Crystal & Symmetry & Case & Method & Result & expt. \\
\hline
YCd$_4$O(BO$_3$)$_3$ & Cm, No. 8 & - & PBE0 & lattice constant a 7.925 Å; lattice constant b 15.761 Å; lattice constant c 3.493 Å; cell angle β 100.15 degrees & - \\
C$_{11}$H$_7$N & P2$_1$, No. 4 & +2.25% biaxial strain parallel to (001), zero out-of-plane strain & rVV10 & hole mass (harmonic mean over directions) 2.990 m_e; energy relative to the unstrained cell 0.773 meV/atom; mean in-plane stress, positive in tension 0.512 GPa & - \\
RbNaMg$_2$As$_2$ & P4mm, No. 99 & - & r2SCAN+rVV10 & quadrupole coupling size (Na) 2.16 MHz; highest NQR line (Na) 1.08 MHz; field gradient Vzz (Mg) -0.62 ×10²¹ V/m²; field gradient's asymmetry (Mg) 0.69; quadrupole coupling size (Mg) 2.96 MHz; highest NQR line (Mg) 0.824 MHz & - \\
C$_2$H$_6$ClN$_5$ & P2$_1$2$_1$2$_1$, No. 19 & - & r2SCAN+rVV10 & energy above hull 370 meV/atom; cohesive energy 3.93 eV/atom; density 1.66 g/cm³ & - \\
Sc4VP5 & Immm & - & SevenNet-l3i5 (machine-learned potential) & lowest optical phonon at the zone centre (negative if imaginary) 72.42 cm⁻¹ & - \\
low-temperature phase MnBi & P63/mmc & - & r²SCAN & net magnetic moment 1.98 μB/atom & saturation moment per atom = 1.98 μB (0 K) \\
lead bismuth oxyiodide & I4mm, No. 107 & - & r²SCAN & energy above hull 17 meV/atom; cohesive energy 3.62 eV/atom; density 8.42 g/cm³; formation energy with spin-orbit coupling -1.057 eV/atom & - \\
CdGa2S4 & I-4 & - & HSE06+D3 & net magnetic moment 0.00 μB/atom & - \\